Task: estimate the HSE result for the V_O defect in amorphous HfO2 (mean over sites) (remark: this method failed its lab check; a learned potential made the glass).
Answer: ε(2+/+) − E_v 4.46 eV, E_c − ε(2+/+) 1.15 eV, ε(+/0) − E_v 4.19 eV, E_c − ε(+/0) 1.43 eV, ε(0/-) − E_v 4.97 eV and E_c − ε(0/-) 0.65 eV

Q: What does HSE give for the Fe_Ti defect in anatase TiO2 (space group I4_1/amd)?
A: The ε(-/2-) − E_v is 3.52 eV and the E_c − ε(-/2-) is 0.16 eV.